Simulation summary

compound, symmetry, case, theory, result
monoclinic MoAg3Br2Cl6, #12, -, r²SCAN+U+rVV10, E_hull 19 meV atom⁻¹; D(EF) 0.19 per eV per atom; unrenormalised electronic heat capacity coefficient 5.4 mJ/(mol K²); ρ 4.55 g cm⁻³
tetragonal ZrTiSb, #139, -, PBEsol+DMFT, Sommerfeld coefficient 10.965 mJ/(mol K²)
Hf3Zn3N, Fd-3m, -, r²SCAN, heat capacity Cv at 50 K 50.4 J/(mol K); heat capacity Cv at 100 K 107.8 J/(mol K); heat capacity Cv at 200 K 146.3 J/(mol K); heat capacity Cv at 298 K 159.6 J/(mol K); heat capacity Cv at 600 K 170.1 J/(mol K); heat capacity Cv at 1000 K 172.9 J/(mol K)
EuNiIn4, Cmcm, -, r²SCAN, E_hull 0.0 meV atom⁻¹; E_coh 3.17 eV per atom; D(EF) 0.39 per eV per atom; unrenormalised electronic heat capacity coefficient 5.52 mJ/(mol K²); ρ 8.17 g cm⁻³
cubic Mn3CoN4, #221, -, "r²SCAN, harmonic, at constant volume", "constant-volume heat capacity at 298 K (r2SCAN, harmonic approximation) 162.4 J/(mol K)"
tetragonal AlScGe2, #139, -, r²SCAN, E_hull 95 meV atom⁻¹; E_coh 4.23 eV per atom; D(EF) 0.30 per eV per atom; unrenormalised electronic heat capacity coefficient 2.84 mJ/(mol K²); ρ 5.10 g cm⁻³
tetragonal VCr2O5, #141, -, r²SCAN+U, heat capacity Cv at 50 K 12.8 J/(mol K); heat capacity Cv at 100 K 48.0 J/(mol K); heat capacity Cv at 200 K 109.6 J/(mol K); heat capacity Cv at 298 K 144.0 J/(mol K); heat capacity Cv at 600 K 181.6 J/(mol K); heat capacity Cv at 1000 K 192.8 J/(mol K)
Pd7P, Aea2, -, r²SCAN, E_hull 64 meV atom⁻¹; E_coh 4.24 eV per atom; D(EF) 0.52 per eV per atom; unrenormalised electronic heat capacity coefficient 9.84 mJ/(mol K²); ρ 10.81 g cm⁻³
monoclinic AuCoSb6, #12, -, r²SCAN+rVV10, E_hull 77 meV atom⁻¹; E_coh 3.22 eV per atom; D(EF) 0.53 per eV per atom; unrenormalised electronic heat capacity coefficient 10.00 mJ/(mol K²); ρ 7.94 g cm⁻³; energy of formation including the spin-orbit interaction -0.023 eV per atom
cubic Sr2Ge (distrontium germanide), #225, -, r²SCAN, phonon entropy at 50 K 21.3 J/(mol K); phonon entropy at 100 K 57.0 J/(mol K); phonon entropy at 200 K 103.8 J/(mol K); phonon entropy at 298 K 132.6 J/(mol K); phonon entropy at 600 K 184.5 J/(mol K); phonon entropy at 1000 K 222.6 J/(mol K)
orthorhombic Mn3V17Si12, #38, -, r²SCAN, E_hull 6 meV atom⁻¹; E_coh 5.11 eV per atom; D(EF) 0.55 per eV per atom; unrenormalised electronic heat capacity coefficient 41.3 mJ/(mol K²); ρ 5.59 g cm⁻³
ZnGaAl2, P63/mmc, -, r²SCAN, E_hull 62 meV atom⁻¹; E_coh 2.81 eV per atom; D(EF) 0.32 per eV per atom; unrenormalised electronic heat capacity coefficient 3.04 mJ/(mol K²); ρ 4.96 g cm⁻³
tetragonal Ir6RhNi, #123, -, r²SCAN, E_hull 50 meV atom⁻¹; E_coh 6.57 eV per atom; D(EF) 0.86 per eV per atom; unrenormalised electronic heat capacity coefficient 16.24 mJ/(mol K²); ρ 19.78 g cm⁻³; energy of formation including the spin-orbit interaction 0.018 eV per atom
monoclinic FeRuP2, #11, under biaxial strain of +1% in the (001) plane, PBEsol+DMFT, Sommerfeld coefficient 8.164 mJ/(mol K²)
tetragonal ZnCo3Y2Ge4, #115, -, r²SCAN, E_hull 48 meV atom⁻¹; E_coh 4.43 eV per atom; D(EF) 0.49 per eV per atom; unrenormalised electronic heat capacity coefficient 11.5 mJ/(mol K²); ρ 7.26 g cm⁻³
La4Ir2Sn, Cmcm, -, r²SCAN, E_hull 43 meV atom⁻¹; E_coh 5.54 eV per atom; D(EF) 0.75 per eV per atom; unrenormalised electronic heat capacity coefficient 12.39 mJ/(mol K²); ρ 8.22 g cm⁻³; energy of formation including the spin-orbit interaction -0.766 eV per atom